Calculated properties

According to AM05, AgGaSTe [I212121] has a volume of the unit cell (16 atoms) of 410.8 Å³ and a volume per atom of 25.67 Å³.
According to DFT-r2SCAN, monoclinic Hf4CuSi4 [C2/m] has a unit cell volume (18 atoms) of 293.6 Å³ and a volume per atom of 16.31 Å³.